DFT results

Rb3BrF (P3m1) was studied in r2SCAN meta-GGA, where its width of the transparency window above the lowest plasmon equals 5.04 eV, its spectral width of the hyperbolic region equals 1.29 eV, its metric chroma (C*) equals 44, its L* equals 53, its color coordinate a* equals -26 and its CIE b* equals 36.
Within r2SCAN meta-GGA, ZrPt (Pm-3m, no. 221) is found to have a width of the transparency window above the lowest plasmon of 0.00 eV, a spectral width of the hyperbolic region of 0.00 eV, a metric chroma (C*) of 45, a L* of 83, a color coordinate a* of -5 and a CIE b* of 45.
Within r2SCAN+rVV10, Y3Se2I2 (R-3m, no. 166) is found to have a width of the transparency window above the lowest plasmon of 1.25 eV, a spectral width of the hyperbolic region of 0.62 eV, a metric chroma (C*) of 72, a L* of 77, a color coordinate a* of 4 and a CIE b* of 72.
PdAu2Al6 (Immm, no. 71) was studied in r2SCAN meta-GGA, where its width of the transparency window above the lowest plasmon equals 0.00 eV, its spectral width of the hyperbolic region equals 0.00 eV, its metric chroma (C*) equals 51, its L* equals 84, its color coordinate a* equals 14 and its CIE b* equals 49.
LuBr2 (P-3m1) was studied in r2SCAN+rVV10, where its width of the transparency window above the lowest plasmon equals 2.59 eV, its spectral width of the hyperbolic region equals 1.74 eV, its metric chroma (C*) equals 60, its L* equals 63, its color coordinate a* equals 22 and its CIE b* equals 55.
Cs5Ag2Cl4 (P4/mmm, no. 123) was studied in r2SCAN meta-GGA, where its width of the transparency window above the lowest plasmon equals 4.67 eV, its spectral width of the hyperbolic region equals 0.99 eV, its metric chroma (C*) equals 23, its L* equals 36, its color coordinate a* equals 19 and its CIE b* equals 13.
PdTeI (P4_2/mmc, no. 131) was studied in r2SCAN+rVV10, where its width of the transparency window above the lowest plasmon equals 0.00 eV, its spectral width of the hyperbolic region equals 1.01 eV, its metric chroma (C*) equals 2, its L* equals 77, its color coordinate a* equals 1 and its CIE b* equals 2.